Calculations on La2Au (P-3m1) with SCAN yield a cell volume (Z = 1) of 104.0 Å³.
Calculations on Sc₆CoRh₂ (Fmmm) with r2SCAN yield a volume of the conventional unit cell of 703.1 Å³, a number of atoms in the cell of 36 and a volume per atom of 19.53 Å³.
Calculations on Sn5S4Se6 (P3m1) with rev-vdW-DF2 yield a unit-cell volume of 374.3 Å³ and a number of formula units Z of 1.
With r2SCAN+U, we obtain for GdCrO₃ (Pnma) a unit cell volume of 223.8 Å³ and a number of formula units Z of 4.
With r2SCAN, we obtain for Na₂Li₂ZrO₄ (C2/m) a volume of the conventional unit cell of 216.7 Å³, a number of atoms in the cell of 18 and a volume per atom of 12.04 Å³.
Calculations on Sr₄FeO₅ (Pmmn) with r2SCAN+U yield a unit cell volume (20 atoms) of 320.8 Å³.
Calculations on LiSr₂NSe (P4/mmm) with PBEsol yield a cell volume V (5 atoms) of 106.0 Å³.
Calculations on MoRh (P2/m) with PET-OMat-S (machine-learned potential) yield a unit-cell volume of 88.41 Å³ and a number of formula units Z of 3.
With OFR2, we obtain for Mg₄La₂PtCu (Amm2) a unit cell volume of 364.2 Å³ and a number of atoms in the cell of 16.
With r2SCAN+rVV10, we obtain for PrAuGa3 (I4mm) a volume of the conventional unit cell of 198.7 Å³ and a number of formula units Z of 2.
With r2SCAN, we obtain for NaGaAs (C2/m) a volume of the unit cell (12 atoms) of 276.8 Å³.
Calculations on YCo3GeB (P6/mmm) with r2SCAN yield a cell volume (Z = 2) of 149.3 Å³.